[r2SCAN + spin-orbit coupling] hexagonal Mg9Si5 (P6_3/m, No. 176): valence-band spin splitting = 0.00 meV, k-linear spin-splitting coefficient of the valence band = 0.00 eV Å, conduction-band spin splitting Δc = 0.00 meV, conduction-band spin-splitting coefficient α = 0.00 eV Å
[r2SCAN + spin-orbit coupling] orthorhombic Cs2PdI3Br (Amm2, No. 38): valence-band spin splitting = 0.00 meV, k-linear spin-splitting coefficient of the valence band = 0.11 eV Å, conduction-band spin splitting Δc = 0.00 meV
[r2SCAN + spin-orbit coupling] orthorhombic C5H4ClNO (Fdd2, No. 43): valence-band spin splitting = 0.00 meV, conduction-band spin splitting Δc = 0.00 meV
[r2SCAN + spin-orbit coupling] orthorhombic Na2GeO3 (Cmc2_1, No. 36): valence-band spin splitting = 0.00 meV, conduction-band spin splitting Δc = 0.00 meV
[r2SCAN + spin-orbit coupling] monoclinic Y(TeO3)F (P2_1/m, No. 11): valence-band spin splitting = 0.00 meV, k-linear spin-splitting coefficient of the valence band = 0.00 eV Å, conduction-band spin splitting Δc = 0.00 meV, conduction-band spin-splitting coefficient α = 0.00 eV Å
[r2SCAN + spin-orbit coupling] monoclinic SnP2O6 (P2_1/c, No. 14): valence-band spin splitting = 0.00 meV, k-linear spin-splitting coefficient of the valence band = 0.00 eV Å, conduction-band spin splitting Δc = 0.00 meV, conduction-band spin-splitting coefficient α = 0.00 eV Å
[r2SCAN + spin-orbit coupling] PbLaInCl6 (P-31c): valence-band spin splitting = 0.00 meV, k-linear spin-splitting coefficient of the valence band = 0.00 eV Å, conduction-band spin splitting Δc = 0.00 meV, conduction-band spin-splitting coefficient α = 0.00 eV Å
[r2SCAN + spin-orbit coupling] trigonal KGaThBr6 (P-31c, No. 163): valence-band spin splitting = 0.00 meV, k-linear spin-splitting coefficient of the valence band = 0.00 eV Å, conduction-band spin splitting Δc = 0.00 meV, conduction-band spin-splitting coefficient α = 0.00 eV Å